Simulation summary

r2SCAN+U gives Na4CoO4 (space group P-1) a Curie Weiss temperature of -43 K. r2SCAN+U+rVV10 gives CuFeBr2Cl2 (space group P1) a Curie Weiss temperature of -19 K. r2SCAN+rVV10 gives C14H11GdN2O11 (space group P-1) a Curie Weiss temperature of -1.4 K. DFT-r2SCAN gives ScVCu4Zn2 (space group P4/mmm) a Curie Weiss temperature of -703 K. r2SCAN+U predicts that BaSrCoO4 (space group P21/m) has a Curie Weiss temperature of -45 K. DFT-r2SCAN predicts that CaFe3N3 (space group P21/m) has a Curie Weiss temperature of -1040 K. r2SCAN+U gives double perovskite Ca2MnWO6 a Curie Weiss temperature of -45 K. r2SCAN+U+rVV10 predicts that Li2MnI4 (space group I-42m) has a Curie Weiss temperature of -3.4 K.